First-principles data

GaAlTeO6 [P-42_1m, tetragonal] | Boltzmann equation in r2SCAN | fractional contribution of intermode tunnelling to κph at room temperature from the phonon Boltzmann equation in r2SCAN 1.65 % | ratio of largest to smallest principal lattice thermal conductivity at room temperature from the phonon Boltzmann equation at the r²SCAN level 1.13 | lattice thermal conductivity along the least conductive direction at room temperature (BTE, r2SCAN) 21.91 W m⁻¹ K⁻¹ | mean relative phonon linewidth at room temperature (BTE, r2SCAN) 0.86 % | r2SCAN direction-averaged lattice thermal conductivity κL at room temperature 22.9 W m⁻¹ K⁻¹
lead(IV) sulfide [P-3m1, trigonal] | Boltzmann equation in r2SCAN+rVV10 | fractional contribution of intermode tunnelling to κph at room temperature from the phonon Boltzmann equation in r2SCAN 2.00 % | ratio of largest to smallest principal lattice thermal conductivity at room temperature from the phonon Boltzmann equation at the r²SCAN level 4.37 | lattice thermal conductivity along the least conductive direction at room temperature (BTE, r2SCAN) 1.26 W m⁻¹ K⁻¹ | mean relative phonon linewidth at room temperature (BTE, r2SCAN) 3.70 % | orientation-averaged phonon thermal conductivity at room temperature from r²SCAN Boltzmann transport calculations 4.10 W m⁻¹ K⁻¹
SmScSe3 [Cmcm, orthorhombic] | Boltzmann equation in r2SCAN | fractional contribution of intermode tunnelling to κph at room temperature from the phonon Boltzmann equation in r2SCAN 6.66 % | ratio of largest to smallest principal lattice thermal conductivity at room temperature from the phonon Boltzmann equation at the r²SCAN level 2.08 | lattice thermal conductivity along the least conductive direction at room temperature (BTE, r2SCAN) 1.71 W m⁻¹ K⁻¹ | mean relative phonon linewidth at room temperature (BTE, r2SCAN) 1.78 % | orientation-averaged phonon thermal conductivity at room temperature from r²SCAN Boltzmann transport calculations 2.47 W m⁻¹ K⁻¹ | r²SCAN κl,avg at room temperature and grain size d = 50 nm 1.7 W m⁻¹ K⁻¹
ZnO [P63mc] | Boltzmann equation in r2SCAN | fractional contribution of intermode tunnelling to κph at room temperature from the phonon Boltzmann equation in r2SCAN 0.84 % | ratio of largest to smallest principal lattice thermal conductivity at room temperature from the phonon Boltzmann equation at the r²SCAN level 1.01 | lattice thermal conductivity along the least conductive direction at room temperature (BTE, r2SCAN) 36.90 W m⁻¹ K⁻¹ | mean relative phonon linewidth at room temperature (BTE, r2SCAN) 0.74 % | orientation-averaged phonon thermal conductivity at room temperature from r²SCAN Boltzmann transport calculations 37.23 W m⁻¹ K⁻¹ [measured: ZnO (wurtzite, P63mc): thermal conductivity = 0.54 W/(cm K) (300 K)]
Mo3Zn2N [P4_132, cubic] | Boltzmann equation in r2SCAN | fractional contribution of intermode tunnelling to κph at room temperature from the phonon Boltzmann equation in r2SCAN 11.17 % | mean relative phonon linewidth at room temperature (BTE, r2SCAN) 1.08 %
iron thioaluminate [P-3m1, trigonal] | Boltzmann equation in r2SCAN+rVV10 | fractional contribution of intermode tunnelling to κph at room temperature from the phonon Boltzmann equation in r2SCAN 1.64 % | mean relative phonon linewidth at room temperature (dispersion-corrected r2SCAN) 2.6 %
Mg2TaN3 [Cmc2_1, orthorhombic] | Boltzmann equation in r2SCAN | fractional contribution of intermode tunnelling to κph at room temperature from the phonon Boltzmann equation in r2SCAN 0.45 % | ratio of largest to smallest principal lattice thermal conductivity at room temperature from the phonon Boltzmann equation at the r²SCAN level 1.20 | lattice thermal conductivity along the least conductive direction at room temperature (BTE, r2SCAN) 31.37 W m⁻¹ K⁻¹ | mean relative phonon linewidth at room temperature (r2SCAN) 0.6 % | orientation-averaged phonon thermal conductivity at room temperature from r²SCAN Boltzmann transport calculations 33.75 W m⁻¹ K⁻¹
ZnBe3Te4 [P-43m] | Boltzmann equation in r2SCAN | fractional contribution of intermode tunnelling to κph at room temperature from the phonon Boltzmann equation in r2SCAN 0.71 % | ratio of largest to smallest principal lattice thermal conductivity at room temperature from the phonon Boltzmann equation at the r²SCAN level 1.00 | lattice thermal conductivity along the least conductive direction at room temperature (BTE, r2SCAN) 24.44 W m⁻¹ K⁻¹ | mean relative phonon linewidth at room temperature (r2SCAN) 0.5 % | r2SCAN direction-averaged lattice thermal conductivity κL at room temperature 24.44 W m⁻¹ K⁻¹
Co2Si-type distrontium germanide | Boltzmann equation in r2SCAN | fractional contribution of intermode tunnelling to κph at room temperature from the phonon Boltzmann equation in r2SCAN 16.24 % | ratio of largest to smallest principal lattice thermal conductivity at room temperature from the phonon Boltzmann equation at the r²SCAN level 1.08 | lattice thermal conductivity along the least conductive direction at room temperature (BTE, r2SCAN) 1.17 W m⁻¹ K⁻¹ | mean relative phonon linewidth at room temperature (BTE, r2SCAN) 2.55 % | r2SCAN direction-averaged lattice thermal conductivity κL at room temperature 1.2 W m⁻¹ K⁻¹
TlBS2 [R-3m, rhombohedral] | Boltzmann equation in r2SCAN+rVV10 | fractional contribution of intermode tunnelling to κph at room temperature from the phonon Boltzmann equation in r2SCAN 23.00 % | ratio of largest to smallest principal lattice thermal conductivity at room temperature from the phonon Boltzmann equation at the r²SCAN level 2.93 | lattice thermal conductivity along the least conductive direction at room temperature (BTE, r2SCAN) 0.46 W m⁻¹ K⁻¹ | mean relative phonon linewidth at room temperature (BTE, r2SCAN) 2.70 % | mean phonon thermal conductivity κph at room temperature calculated using r2SCAN with van der Waals corrections 1 W m⁻¹ K⁻¹
CsAgIn2Te4 [C2/c, monoclinic] | Boltzmann equation in r2SCAN+rVV10 | fractional contribution of intermode tunnelling to κph at room temperature from the phonon Boltzmann equation in r2SCAN 43.68 % | ratio of largest to smallest principal lattice thermal conductivity at room temperature from the phonon Boltzmann equation at the r²SCAN level 1.74 | lattice thermal conductivity along the least conductive direction at room temperature (BTE, r2SCAN) 0.24 W m⁻¹ K⁻¹ | mean relative phonon linewidth at room temperature (BTE, r2SCAN) 4.00 % | mean phonon thermal conductivity κph at room temperature calculated using r2SCAN with van der Waals corrections 0.35 W m⁻¹ K⁻¹
BaFe2OS2 [Pmmn, orthorhombic] | Boltzmann equation in r2SCAN | fractional contribution of intermode tunnelling to κph at room temperature from the phonon Boltzmann equation in r2SCAN 2.64 % | mean relative phonon linewidth at room temperature (BTE, r2SCAN) 1.88 %
CdZn2Te3 [Cc, monoclinic] | Boltzmann equation in r2SCAN+rVV10 | fractional contribution of intermode tunnelling to κph at room temperature from the phonon Boltzmann equation in r2SCAN 2.07 % | ratio of largest to smallest principal lattice thermal conductivity at room temperature from the phonon Boltzmann equation at the r²SCAN level 1.11 | lattice thermal conductivity along the least conductive direction at room temperature (BTE, r2SCAN) 5.49 W m⁻¹ K⁻¹ | mean relative phonon linewidth at room temperature (BTE, r2SCAN) 1.25 % | orientation-averaged phonon thermal conductivity at room temperature from r²SCAN Boltzmann transport calculations 5.78 W m⁻¹ K⁻¹
LiMgAlH6 [P321, trigonal] | Boltzmann equation in r2SCAN+rVV10 | fractional contribution of intermode tunnelling to κph at room temperature from the phonon Boltzmann equation in r2SCAN 3.21 % | ratio of largest to smallest principal lattice thermal conductivity at room temperature from the phonon Boltzmann equation at the r²SCAN level 1.20 | lattice thermal conductivity along the least conductive direction at room temperature (BTE, r2SCAN) 10.40 W m⁻¹ K⁻¹ | mean relative phonon linewidth at room temperature (BTE, r2SCAN) 1.36 % | mean phonon thermal conductivity κph at room temperature calculated using r2SCAN with van der Waals corrections 11.08 W m⁻¹ K⁻¹
NaLuMg6S8 [R3m, rhombohedral] | Boltzmann equation in r2SCAN | fractional contribution of intermode tunnelling to κph at room temperature from the phonon Boltzmann equation in r2SCAN 3.01 % | κL,max/κL,min (r2SCAN, 300 K) 5.9 | lattice thermal conductivity along the least conductive direction at room temperature (r2SCAN) 1.86 W m⁻¹ K⁻¹ | mean relative phonon linewidth at room temperature (r2SCAN) 1.2 % | orientation-averaged phonon thermal conductivity at room temperature from r²SCAN Boltzmann transport calculations 7.96 W m⁻¹ K⁻¹